According to DFT (r2SCAN), a defect pair of a substitutional Bi impurity and a substitutional P impurity in Si has a lowest energy found relative to the nearest pair (charge +2, 3.85 Å apart) of -0.15 eV, a lowest energy found relative to the nearest pair (charge +2, 4.52 Å apart) of -0.17 eV and a lowest energy found relative to the nearest pair (charge +2, 5.45 Å apart) of -0.22 eV.
At the DFT (r2SCAN) level, a defect pair of substitutional F on the O site and substitutional Y on the Hf site in polar orthorhombic HfO2 (Pca2_1) shows a lowest energy found relative to the nearest pair (charge 0, 3.26 Å apart) of 0.29 eV, a lowest energy found relative to the nearest pair (charge 0, 3.52 Å apart) of 0.25 eV, a lowest energy found relative to the nearest pair (charge 0, 4.02 Å apart) of 0.25 eV, a lowest energy found relative to the nearest pair (charge 0, 4.34 Å apart) of 0.17 eV, a lowest energy found relative to the nearest pair (charge 0, 4.46 Å apart) of 0.23 eV and a lowest energy found relative to the nearest pair (charge 0, 4.75 Å apart) of 0.24 eV.